Calculated properties

| Formula | Symmetry | Method | Result |
|---|---|---|---|
| CeRuSn | C2/m | r2SCAN+rVV10 | unit cell volume 270.1 Å³; number of atoms in the cell 12 |
| trigonal Sc₄InBN₆ | P3m1 | MACE-MPA-0 (machine-learned potential) | cell volume V 162.0 Å³; number of formula units Z 1 |